Simulation summary

| Crystal | Space group | Theory | Volume [Å³/atom] |
|---|---|---|---|
| BiCo2Mn4 | Cmcm, orthorhombic | DFT-r2SCAN | 16.6 |